First-principles data

At the r²SCAN level, Sc$_2$BiSe [R$\bar{3}$m] shows a Bi quadrupolar coupling constant C$_Q$ (absolute value) of 40.1 MHz, a max. NQR freq. (Bi) of 6.68 MHz, a Se-site V$_{zz}$ of -3.26 ×10²¹ V/m² and an EFG asymmetry (Se) of 0.00. According to MACE-MPA-0 (machine-learned potential), Ba2Cd2As2O [I4/mmm] has a wavenumber of the lowest-lying optical phonon at the Brillouin zone centre (negative if imaginary) of 17.77 cm^-1. At the r2SCAN+rVV10 with HSE06 band edges level, the point defect Al$_{\mathrm{Ge}}$ in GeS [P2$_1$/m] (at the chemical potential limit most favorable to the defect) (remark: The perfect crystal gains by a distortion that a defect or a carrier set off in another calculation, so it is probably unstable at 0 K, and these numbers are for the undistorted form) shows a defect formation energy at the valence band maximum (q = +1) of 1.22 eV, a defect formation energy at the valence band maximum (q = 0) of 1.32 eV and a defect formation energy at the valence band maximum (q = -1) of 1.50 eV. According to GGA-PBEsol, BeZnPb$_2$P$_2$As$_2$ [P1] has a density of states N(E) averaged over approximately E$_F$ ± 0.4 eV of 0.095 states/eV per atom. According to r²SCAN, Pd$_6$Si$_2$B [P$\bar{6}$2m] has a bare Drude plasma energy of 5.40 eV, an unscreened plasma energy (minimum over polarisation directions) of 5.03 eV, a lowest plasmon frequency of 15.38 eV, a solar energy absorption of an opaque layer of 45 %, a visible light transmission (VLT) through a 10 nm film of 25 % and a hyperbolic bandwidth of 0.00 eV. According to r2SCAN+U, CaNi2(AsO4)2 [R-3] has a second-order elastic constant C$_{11}$ of 192 GPa, a second-order elastic constant C$_{12}$ of 92.5 GPa, a second-order elastic constant C$_{13}$ of 50.1 GPa, a second-order elastic constant C$_{33}$ of 84.8 GPa, a second-order elastic constant C$_{44}$ of 39.5 GPa and a second-order elastic constant C$_{14}$ of -2.9 GPa. At the HSE level, the B$_{\mathrm{C}}$-Si$_{\mathrm{C}}$ associate in diamond (C) shows a total magnetization for charge state q = +1 of 0 μ_B, a total magnetization for charge state q = 0 of 1 μ_B and a total magnetization for charge state q = -1 of 0 μ_B. At the r²SCAN level, LuPt2Si2 [P4/nmm] shows a hyperbolic bandwidth of 0.00 eV and an avg. Im ε$_{inter}$ for λ from 800 to 2500 nm of 19. According to GGA-PBEsol, HgCd$_4$Se$_4$Te [Imm2] has a wavenumber of the lowest-lying optical phonon at the Brillouin zone centre (negative if imaginary) of 24.90 cm^-1. According to r²SCAN, a (101)-oriented Ti$_2$Pt$_2$AlSb surface [I$\bar{4}$2d] (top layer half a layer of Pt, then TiSb) has a filled surface-state position with respect to the VB maximum of 0.33 eV, a bulk CBM minus lowest unoccupied surface-state energy of 0.51 eV and a tensile surface stress τ averaged over in-plane directions of 1.9 N/m. At the HSE06+SOC level, holes in SiTeS [P2$_1$/c] shows a maximum PF/τ at 300 K of 12 ×10¹⁰ W/(m K² s), a maximum PF/τ at 600 K of 19 ×10¹⁰ W/(m K² s) and a maximum PF/τ at 900 K of 21 ×10¹⁰ W/(m K² s). According to r²SCAN, monoclinic Cu$_2$SiS$_3$ (remark: signs depend on the cell's orientation) has a Pockels coefficient r$_{33}$ of 5.40 pm/V, a Pockels coefficient r$_{11}$ of 3.95 pm/V, a Pockels coefficient r$_{31}$ of -2.74 pm/V, a Pockels coefficient r$_{42}$ of 2.48 pm/V, a Pockels coefficient r$_{23}$ of 1.99 pm/V and a Pockels coefficient r$_{51}$ of 1.40 pm/V. According to r2SCAN+rVV10, C$_4$H$_4$F$_3$LiO$_6$S [P2$_1$/c] has a second-order elastic constant C$_{11}$ of 25.4 GPa, a second-order elastic constant C$_{12}$ of 10.7 GPa, a second-order elastic constant C$_{13}$ of 9.8 GPa, a second-order elastic constant C$_{22}$ of 33.0 GPa, a second-order elastic constant C$_{23}$ of 4.0 GPa and a second-order elastic constant C$_{33}$ of 20.6 GPa. At the r2SCAN, against HSE06's band edges level, the point defect Mn$_{\mathrm{Bi}}$ in α-Bi$_2$O$_3$ shows a donor energy level below the bottom of the conduction band of 2.01 eV, an acceptor ionization energy of 1.92 eV and a depth of the defect's deepest level from the nearer band edge of 1.45 eV. According to r²SCAN, TaVB [P4$_2$/mnm] has a formation energy from the elements of -0.02 eV atom⁻¹. According to r²SCAN, La$_3$Ag$_3$Au [Imm2] has an electronic density of states at the Fermi level N(E$_F$) of 0.81 per eV per atom. According to TM, CrRh2Sn [I4/mmm] (-2% uniaxial strain along [110]) has a calculated E$_{gap}$ of 0.00 eV. According to HSE, a (100)-oriented CdBeS$_2$ surface [Pmc2$_1$] (top layer CdS, then BeS, from the bulk band edges) has a surface ionisation energy of 6.02 eV. At the r2SCAN with HSE06 band edges level, Cl on O's site in InSbO4 [P21/c] (site 4e at 0.17 0.17 0.37) (remark: further charges may be stable) shows a (+/0) donor level above the valence band of 2.71 eV and a (+/0) donor level below the conduction band of 0.02 eV. According to r²SCAN, Mg$_3$Pd$_3$Au$_2$ [Pmmm] has a bulk modulus B$_0$ of 119 GPa. According to r²SCAN, Sr6Ag5Ga [Immm] has a hyperbolic bandwidth of 0.00 eV and an avg. Im ε$_{inter}$ for λ from 800 to 2500 nm of 24. At the r2SCAN+rVV10 level, tetragonal CaHBr(001) on a cubic InP(100) substrate shows an interfacial work of separation of 0.210 J/m2, a shortest film–substrate distance of 3.37 Å and an interface dipole Δ of -0.261 eV. According to r²SCAN, La5Y3O12 [I212121] has an electron–LO-phonon coupling constant α$_e$ of 2.23, a polaron binding energy E$_{pol}$ (electron) of 154 meV, an e⁻ polaron eff. mass of 1.0 m0, a hole Fröhlich coupling constant of 3.75, a h⁺ polaron binding energy of 264 meV and a hole polaron effective mass of 4.4 m0. According to r²SCAN, Fe$_3$NiAs$_8$ [P2/m] has an average QTAIM atomic volume of Fe of 10.8 Å3, an average QTAIM atomic volume of Ni of 11.3 Å3 and an average QTAIM atomic volume of As of 17.9 Å3.